Simulation summary

PBEsol gives ZnHgSeTe (space group Pmm2) a unit-cell volume of 113.1 Å³, a number of formula units Z of 1 and a volume per atom of 28.27 Å³.
r2SCAN predicts that MgTaNi2 (space group Fm-3m) has a unit cell volume (16 atoms) of 220.2 Å³.
r2SCAN+D3(BJ) gives PdSe6I2 (space group P-1) a unit cell volume (9 atoms) of 259.4 Å³.
PBE predicts that orthorhombic BaSrHfZrO6 (space group Pmmm) has a unit cell volume of 146.5 Å³ and a number of atoms in the cell of 10.